First-principles data

At the DFT-PBE level, La2CoNi2 (Cmce) shows a volume of the conventional unit cell of 380.0 Å³ and a number of atoms in the cell of 20.

According to DFT-r2SCAN, Hf₃TiCN₃ (P4mm) has a volume of the conventional unit cell of 90.64 Å³ and a number of formula units Z of 1.

According to DFT-PBEsol, Au₂AlGaS₄ (I4̄) has a volume of the conventional unit cell of 329.1 Å³ and a number of formula units Z of 2.

At the DFT-PBEsol level, spinel Sc2MgSe4 (Fd-3m) shows a volume of the conventional unit cell (Z = 8) of 1364 Å³ and a volume per atom of 24.36 Å³.

According to DFT-PBEsol, Ta₆C₃N (R3) has a volume of the conventional unit cell (hexagonal axes) of 374.2 Å³ and a number of formula units Z of 3.

At the DFT-PBEsol level, MgZn3O4 (P-4m2) shows a volume of the conventional unit cell of 94.78 Å³ and a number of formula units Z of 1.

According to PET-OMat-S+D3(BJ) (machine-learned potential), MgScSe2I (P2/m) has a volume of the conventional unit cell (Z = 1) of 133.4 Å³.

At the DFT-r2SCAN level, Cs11La13N2Se3S20 (P1) shows a volume of the conventional unit cell of 1553 Å³ and a number of atoms in the cell of 49.

At the PBE+U level, Eu₂IrIn₈ (P4/mmm) shows a volume of the conventional unit cell of 283.0 Å³ and a number of atoms in the cell of 11.

According to rigid-ion Morse (force field), BaCaSn2O6 (Fm-3m) has a volume of the conventional unit cell (40 atoms) of 540.9 Å³ and a volume per atom of 13.52 Å³.

According to DFT-r2SCAN, ordered Zr₀.₅Ti₀.₅S₂ (Pmmn) has a volume of the conventional unit cell (12 atoms) of 281.6 Å³.

At the DFT-r2SCAN level, LuHfFe3Ga (P-3m1) shows a volume of the conventional unit cell of 185.2 Å³ and a number of atoms in the cell of 12.

At the PET-OMat-S (machine-learned potential) level, MnFe₃ (P4/mmm) shows a volume of the conventional unit cell of 44.93 Å³ and a number of formula units Z of 1.

At the DFT-r2SCAN level, NbTi₃Si₂Ge₂ (Pmmm) shows a volume of the conventional unit cell (8 atoms) of 124.4 Å³.

At the r²SCAN+SOC level, HfMoN2 (P-6) shows a volume of the conventional unit cell of 138.2 Å³ and a number of formula units Z of 3.

According to r²SCAN+rVV10, Sc5GeTe4 (I4/m) has a volume of the conventional unit cell of 487.8 Å³, a number of formula units Z of 2 and a volume per atom of 24.39 Å³.

According to CHGNet 0.3.0 (machine-learned potential), β-lanthanum has a volume of the conventional unit cell of 150.9 Å³ and a number of atoms in the cell of 4.

According to DFT (LDA), Zr₂BTe (R3̄m) has a volume of the conventional unit cell (hexagonal axes, 12 atoms) of 222.9 Å³.

According to r²SCAN+D3(BJ), Ti₂Sn₃Se₁₀ (C2/m) has a volume of the conventional unit cell (Z = 2) of 740.5 Å³.

According to DFT-r2SCAN, ZrTiO2 (P-6) has a volume of the conventional unit cell of 140.6 Å³ and a number of formula units Z of 3.

At the DFT-PBE level, Li₂NbOsO₆ (R3) shows a volume of the conventional unit cell (hexagonal axes, Z = 3) of 317.4 Å³.

At the BLYP level, ordered KBr₀.₅I₀.₅ (P4/mmm) shows a volume of the conventional unit cell of 177.8 Å³, a number of atoms in the cell of 4 and a volume per atom of 44.45 Å³.

According to DFT-PBEsol, Ni₆Sn₂GeSi (Pmm2) has a volume of the conventional unit cell (10 atoms) of 134.6 Å³.

At the optB86b-vdW level, BaZnSb₂ (I4/mmm) shows a volume of the conventional unit cell (16 atoms) of 473.1 Å³ and a volume per atom of 29.57 Å³.